Calculations on BiMo₂O₇(O₃) (space group P2₁/m) with r2SCAN+rVV10 yield an electrons per atom (filled shells, Bi 6s) of 1.8, a band centre from the valence band top (filled shells, Bi 6s) of -8.51 eV, an electrons per atom (filled shells, Bi 6p) of 1.1, a band centre from the valence band top (filled shells, Bi 6p) of -4.42 eV, an electrons per atom (filled shells, Mo 4d) of 3.4 and a band centre from the valence band top (filled shells, Mo 4d) of -4.96 eV.
Calculations on YBi₂O₄Br (space group P4/mmm) with r2SCAN meta-GGA yield an energy above hull of 0.0 meV/atom, a cohesive energy of 4.85 eV/atom, a density of 7.76 g/cm³ and a formation energy with spin-orbit coupling of -2.064 eV/atom.
Calculations on AgSiBO₄ (space group I4̄) with r2SCAN meta-GGA yield an electrons per atom (filled shells, O 2p) of 5.1 and a band centre from the valence band top (filled shells, O 2p) of -4.34 eV.
Calculations on MgFeRhO₄ (space group P4₁22) with r2SCAN+U yield a rms displacement at 298 K (Mg, c) of 0.071 Å, a rms displacement at 298 K (Mg, perpendicular to c) of 0.070 Å, a rms displacement at 298 K (Fe, c) of 0.062 Å, a rms displacement at 298 K (Fe, perpendicular to c) of 0.063 Å, a rms displacement at 298 K (Rh, c) of 0.052 Å and a rms displacement at 298 K (Rh, perpendicular to c) of 0.053 Å.
Calculations on PtSbS₄ (space group C2/m) with r2SCAN+rVV10 yield an energy of formation of -0.28 eV/atom.
With r2SCAN+rVV10, we obtain for Y2SiCl2 (space group P-3m1) a mean phonon frequency of 175 cm-1, a Debye temperature of the mean phonon frequency of 336 K, a widest phonon gap of 10 cm-1, a zero point energy of 32.6 meV/atom and an isochoric specific heat at 298 K of 0.421 J/(g K).
With r2SCAN+rVV10, we obtain for C₂H₁₀F₇N₂Ta (space group C2/c) an electron density of states mass of 31 m_e, an effective density of conduction states at 300 K of 4.2e+21 per cm³, a distance to the next conduction band of 0.00 eV, a hole mass of 12 m_e, a hole density of states mass of 9.4 m_e and an effective density of valence states at 300 K of 7.2e+20 per cm³.
Calculations on HfTiZn2 (space group P4/mmm) with r2SCAN meta-GGA yield a states at the Fermi level of 0.42 per eV per atom.